* Sc6Pd5Al [Cmmm]: r2SCAN wavelength of the reflectance dip 420 nm, reflectance at the dip minimum 29 %
* CeHf<sub>2</sub>N<sub>4</sub> [Cmcm]: r2SCAN number of 5d electrons per cerium atom in filled states 1.6, cerium 5d band centre (filled states only, Fermi level at zero) -3.04 eV, number of 4f electrons per cerium atom in filled states 0.9, cerium 4f band centre (filled states only, Fermi level at zero) -1.62 eV, number of 5d electrons per hafnium atom in filled states 1.9, hafnium 5d band centre (filled states only, Fermi level at zero) -3.25 eV
* PrTbNBr<sub>3</sub> [C2/m]: r2SCAN+rVV10 shifted to the HSE06 gap long-wavelength limit of the optical refractive index n<sub>∞</sub> 2.08, electronic dielectric constant 4.33, refractive index at a wavelength of 589 nm 2.15, long-wavelength birefringence 0.062, birefringence value (Δn) at λ = 589 nm 0.075, Abbe no. 21
* KBiCrCl<sub>6</sub> [C2/c]: r2SCAN+U+rVV10 centre of gravity of the occupied Cr 3d states with respect to the top of the valence band -1.92 eV, number of 3p electrons per chlorine atom in filled states 5.5, centre of gravity of the occupied Cl 3p states with respect to the top of the valence band -3.62 eV
* Ba<sub>2</sub>PbOsO<sub>6</sub> [P-1], osmium-189 Mössbauer spectra: r2SCAN osmium isomer shift δ<sub>IS</sub> (rel. to Ir-189 source) -0.88 mm/s
* FeCo2 [Cmmm]: r2SCAN number of 3d electrons per iron atom in filled states 6.7, iron 3d band centre (filled states only, Fermi level at zero) -3.20 eV, number of 3d electrons per cobalt atom in filled states 7.7, cobalt 3d band centre (filled states only, Fermi level at zero) -3.21 eV
* SnSi<sub>4</sub>O<sub>9</sub> [C2], 1.5 GPa: r2SCAN (remark: doubtful) harmonic mean of the directional hole effective masses 2.833 mₑ
* Sc<sub>3</sub>Co<sub>6</sub>AlIn<sub>2</sub> [C2/m]: r2SCAN (remark: without LO-TO splitting) highest-frequency Γ mode without LO–TO splitting 323 1/cm
* Y4ZrAg5 [P4/mmm]: r2SCAN J<sub>s</sub> 0.060 T, spin polarization at the Fermi level -1 %
* Na<sub>2</sub>Zn<sub>17</sub> [R-3m]: PBEsol bulk modulus 71 GPa
* MgGe<sub>2</sub>O<sub>5</sub> [P-1], oxygen vacancy defect, 2i, frac. coords. 0.12 0.95 0.25, growth conditions minimizing the defect's E<sub>form</sub>: r2SCAN with HSE06 band edges (remark: further charges may be stable) formation energy (E<sub>F</sub> = E<sub>g</sub>/2) 0.90 eV
* Ga<sub>3</sub>Al<sub>2</sub>BAs<sub>6</sub> [P3m1], +0.8% isotropic strain within the (0001) plane: MS2 calculated minimum direct band gap 0.403 eV
* RbCeSe<sub>2</sub> [R-3m]: r2SCAN+rVV10 total magnetic moment per atom 0.0 μ_B/atom
* GdReH<sub>9</sub> [P6<sub>3</sub>/mmc]: r2SCAN ΔE to next VB (same spin) 0.00 eV
* Cu<sub>2</sub>MgSnTe<sub>4</sub> [I-4], copper-site zinc, under growth conditions most conducive to the defect, on the 2a site at (0, 0, 0): r2SCAN+rVV10 with HSE06 band edges formation energy (E<sub>F</sub> = E<sub>g</sub>/2) 0.30 eV
* Hf<sub>3</sub>TiFe<sub>4</sub> [P4/mmm]: r2SCAN ω<sub>p</sub> 3.14 eV, root-mean-square Fermi velocity 5.01 ×10⁵ m/s, ρ<sub>0λ</sub> product 26.0 ×10⁻¹⁶ Ω m², minimum plasma frequency 2.70 eV, plasma frequency along the direction where it is highest 3.34 eV, resistivity × MFP along the best axis 22.8 ×10⁻¹⁶ Ω m²